First-principles data

r²SCAN+rVV10 with HSE06 band edges run on R-3m CuInO2(01-12) on P63cm GdInO3(10-10) (remark: 4f levels left out) finished: ΔEv (CuInO₂ relative to GdInO₃) = 1.72 eV, ΔEc (CuInO₂ relative to GdInO₃) = -0.133 eV
hybrid DFT (HSE06) run on La1 P1 Se1 (Pnma, #62) finished: theoretical energy gap = 0.94 eV
HSE06 + spin-orbit coupling run on Br1 Mo1 Te4 (P-1, #2) finished: intrinsic σ/τ along the most conductive axis at 600 K = 8.4e-05 ×10¹⁸ per Ω m s, intrinsic σ/τ along the most conductive axis at 900 K = 0.0088 ×10¹⁸ per Ω m s, σ/τ (no doping, second principal direction, T = 600 K) = 3.3e-05 ×10¹⁸ per Ω m s, σ/τ (no doping, second principal direction, T = 900 K) = 0.0035 ×10¹⁸ per Ω m s, undoped σ/τ along the least conducting axis at 600 K = 2.4e-05 ×10¹⁸ per Ω m s, undoped σ/τ along the least conducting axis at 900 K = 0.0029 ×10¹⁸ per Ω m s
DFT (r2SCAN) run on La2 P3 Rh4 (I-4m2, #119) finished: wavelength of the reflectance dip = 570 nm, dip reflectance = 43 %
EAM (force field) run on Pt1 W3 (Pm-3n, #223), +2% biaxial strain in the (001) plane finished: volume per atom = 17.0 Å³/atom
r²SCAN+rVV10 run on C3H6N8 (P-1) finished: n(C 2p) per atom summed over filled states = 1.8, band center ε_2p − E_VBM of occupied C states = -6.67 eV, n(H 1s) per atom summed over filled states = 0.5, band center ε_1s − E_VBM of occupied H states = -8.09 eV, n(N 2p) per atom summed over filled states = 3.6, band center ε_2p − E_VBM of occupied N states = -5.46 eV
r²SCAN+rVV10 run on Ag1 Ba1 I3 (C2/m, #12) finished: mh* along b = 0.40 mₑ, effective mass of holes at an angle of 20° to [101] = 1.7 mₑ, effective mass of holes at an angle of 33° to [10−1] = 2.8 mₑ
G0W0@r²SCAN, plus r²SCAN's shift by spin-orbit coupling run on Bi2 O6 W1 (Pca2₁, #29), on the r2SCAN structure finished: theoretical energy gap = 3.66 eV
DFT (r2SCAN) run on chalcopyrite CuAlTe₂ finished: total magnetic moment per atom = 0.00 μB per atom
r²SCAN+rVV10 run on Fr3 Pa1 S4 (Cmmm, #65) finished: valence-band separation Ev1 − Ev2 = 0.59 eV
DFT (r2SCAN) run on S3 Sc1 Sr2 (P-3m1, #164) finished: volume-specific absorption cross-section σ_abs/V of a small sphere in H₂O (400–700 nm) = 5.9 μm²/μm³, volume-specific absorption cross-section σ_abs/V of a small sphere in H₂O (700–1350 nm) = 23 μm²/μm³
DFT (r2SCAN) run on Ac1 O6 Rb3 Sb2 (P-3m1, #164) finished: me* in the ab plane = 0.78 mₑ, electron effective mass me* along the c direction = 2.2 mₑ